Calculated properties

| compound | symmetry | method | result |
|---|---|---|---|
| CuAu-ordered GaInP$_2$ | P$\bar{4}$m2, No. 115 | PET-OMAD-S (machine-learned potential) | cell volume V (4 atoms) 90.69 Å³ |
| As$_2$Be$_3$Se$_2$Si | P$\bar{4}$m2, No. 115 | r2SCAN | cell volume V (16 atoms) 289.3 Å³ |
| Cl$_2$HfTe$_2$ | C2/m, No. 12 | PBEsol | cell volume V 531.1 Å³; number of formula units Z 4 |
| bcc iron | - | PBE | cell volume V 22.63 Å³; number of atoms in the cell 2 |